First-principles data

| crystal | symmetry | case | method | result |
|---|---|---|---|---|
| Ga₃As₂Sb | P3m1, no. 156 | - | DFT (PBEsol) | frequency of the lowest Γ-point optical mode (negative values denote imaginary frequencies) 41.74 cm^-1; mean linear thermal expansivity at 300 K 6.359 10⁻⁶/K; in-plane (⊥ c) coefficient of linear thermal expansion at 300 K 6.450 10⁻⁶/K; c-axis coefficient of thermal expansion (CTE) at 300 K 6.175 10⁻⁶/K; thermodynamic Grüneisen parameter γth at 300 K 0.738; Cp (300 K) 141.54 J/(mol K) |
| vanadium monoboride (VB) | I4₁/amd, no. 141 | - | PBEsol+DMFT | Sommerfeld coefficient γ 1.970 mJ/(mol K²) |
| Zr₄Al₂CN | P3̄m1, no. 164 | - | DFT (r2SCAN) | distance to the convex hull 77 meV/atom; crystal binding energy relative to isolated atoms 6.26 eV/atom; N(EF) 0.43 per eV per atom; γ_bare 8.08 mJ/(mol K²); ρ 5.47 g cm⁻³ |
| CaY₄Cu₅ | P4/mmm, no. 123 | - | DFT (r2SCAN) | distance to the convex hull 40 meV/atom; crystal binding energy relative to isolated atoms 3.98 eV/atom; N(EF) 0.58 per eV per atom; γ_bare 13.7 mJ/(mol K²); ρ 5.63 g cm⁻³ |
| TiCrIrGa | F-43m | - | DFT (r2SCAN) | distance to the convex hull 96 meV/atom; crystal binding energy relative to isolated atoms 5.09 eV/atom; N(EF) 0.61 per eV per atom; γ_bare 5.72 mJ/(mol K²); ρ 10.64 g cm⁻³; formation enthalpy with spin-orbit coupling -0.548 eV/atom |
| Fe₄B₃ | C2/c, no. 15 | - | DFT (r2SCAN) | distance to the convex hull 36 meV/atom; crystal binding energy relative to isolated atoms 5.54 eV/atom; N(EF) 0.47 per eV per atom; γ_bare 7.77 mJ/(mol K²); ρ 7.02 g cm⁻³ |
| Na₃Mg(CO₃)₂Cl | Fd3̄, no. 203 | - | DFT (r2SCAN) | vibrational entropy S_vib at T = 50 K 17 J/(mol K); vibrational entropy S_vib at T = 100 K 70 J/(mol K); vibrational entropy S_vib at T = 200 K 179 J/(mol K); vibrational entropy S_vib at T = 298 K 263 J/(mol K); vibrational entropy S_vib at T = 600 K 441 J/(mol K); vibrational entropy S_vib at T = 1000 K 590 J/(mol K) |
| Ir₂Pt | - | thin film exposing the (010) face, approximately 12 Å thick, with Rh on the outermost Ir sites | PBEsol+DMFT | Sommerfeld coefficient γ 9.546 mJ/(mol K²) |
| Au₂RuBr₆ | R3̄, no. 148 | - | PBEsol+DMFT | Sommerfeld coefficient γ 33.993 mJ/(mol K²) |
| Sr₂ScHfO₆ | C2/m, no. 12 | - | DFT (r2SCAN) | distance to the convex hull 84 meV/atom; crystal binding energy relative to isolated atoms 6.44 eV/atom; N(EF) 0.64 per eV per atom; γ_bare 15.1 mJ/(mol K²); ρ 5.99 g cm⁻³; formation enthalpy with spin-orbit coupling -3.332 eV/atom |
| Ag₂Cr₃SbS₈ | R3̄m, no. 166 | - | DFT (r2SCAN) | isochoric heat capacity CV at T = 50 K 69 J/(mol K); isochoric heat capacity CV at T = 100 K 168 J/(mol K); isochoric heat capacity CV at T = 200 K 277 J/(mol K); isochoric heat capacity CV at T = 298 K 312 J/(mol K); isochoric heat capacity CV at T = 600 K 340 J/(mol K); isochoric heat capacity CV at T = 1000 K 346 J/(mol K) |
| CaHf₂Ir₂ | I4/mmm, no. 139 | - | DFT (r2SCAN) | distance to the convex hull 9 meV/atom; crystal binding energy relative to isolated atoms 6.64 eV/atom; N(EF) 0.66 per eV per atom; γ_bare 7.80 mJ/(mol K²); ρ 11.83 g cm⁻³; formation enthalpy with spin-orbit coupling -0.836 eV/atom |
| Co₆CuPd | Pmm2, no. 25 | - | PBEsol+DMFT | Sommerfeld coefficient γ 138.16 mJ/(mol K²) |
| HoGa2 | P6/mmm | - | r2SCAN, harmonic, at constant volume | molar heat capacity at constant volume at 298 K (harmonic, r²SCAN) 71.4 J/(mol K) |
| Ir₇Al | Fm3̄m, no. 225 | - | r2SCAN, quasi-harmonic to first order, at constant pressure, with the electrons' part, if any | heat capacity at constant pressure at 300 K (r2SCAN) 196.8 J/(mol K) |
| Sc₂MnFeGe₂C | Cm, no. 8 | - | DFT (r2SCAN) | distance to the convex hull 25 meV/atom; crystal binding energy relative to isolated atoms 5.02 eV/atom; N(EF) 0.38 per eV per atom; γ_bare 6.30 mJ/(mol K²); ρ 5.70 g cm⁻³ |